{"compound": "K2LiMnH6", "space_group": "P-3m1", "method": "HSE", "total spin moment [μB/formula unit]": 2.0}
{"compound": "ZrCo2B2", "space_group": "I4/mmm", "method": "GGA-PBE", "total magnetization per formula unit [μB]": 0.00}
{"compound": "Ti3VAlSiC2", "space_group": "P3m1", "method": "r²SCAN", "net moment [μB/formula unit]": 0.00}
{"compound": "CoFe", "space_group": "R-3m", "method": "GGA-PBEsol", "net magnetic moment [μB per formula unit]": 3.88}
{"compound": "LiAgGa2", "space_group": "F-43m", "method": "r2SCAN+rVV10", "magnetic moment per formula unit [μB]": 0.00}
{"compound": "CsFeSb", "space_group": "P4/nmm", "method": "DFT-LDA", "total spin moment [μB per formula unit]": 0.00}
{"compound": "CoNi3Cu2", "space_group": "P2/m", "method": "GGA-PBEsol", "remark": "another spin order may be lower", "net magnetic moment [μB/formula unit]": 3.02}
{"compound": "CoPdZn2", "space_group": "Fm-3m", "method": "r²SCAN", "net magnetic moment [μB/formula unit]": 0.00}
{"compound": "Ni3RhGa4", "space_group": "R3", "method": "r²SCAN", "total magnetization per formula unit [μB]": 0.00}
{"compound": "BiCu(CO3)2", "space_group": "P21/c", "method": "r2SCAN+rVV10", "net magnetic moment [μB/formula unit]": 0.00}
{"compound": "CdS2O7", "space_group": "P21/c", "method": "r²SCAN", "total magnetization [μB per formula unit]": 0.00}
{"compound": "Sc3Pb", "space_group": "Pm-3m", "method": "r²SCAN", "magnetic moment [μB/formula unit]": 2.77}
{"compound": "Ba3Ta4TcO15", "space_group": "P4/mbm", "method": "HSE", "remark": "the magnetic order is undecided", "net magnetic moment [μB per formula unit]": 0.00}
{"compound": "CuNbTe2", "space_group": "P2_1/m", "method": "r2SCAN+rVV10", "magnetic moment [μB per formula unit]": 0.00}
{"compound": "RbSr3Cu11AuO16", "space_group": "Imm2", "method": "HSE", "remark": "the magnetic order is undecided", "magnetic moment [μB/formula unit]": 1.00}
{"compound": "Ba2AuGe", "space_group": "Pmma", "method": "GGA-PBE", "magnetic moment [μB/formula unit]": 0.00}